First-principles data

At the r2SCAN+rVV10 level, C13H16N2O3Pd (P-1) shows a formation energy of -0.23 eV/atom.

At the vdW-DF-C09 level, Na2SiP2 (Ibam) (remark: doubtful: it includes the strain energy of another functional's geometry) shows a formation energy of -0.41 eV/atom.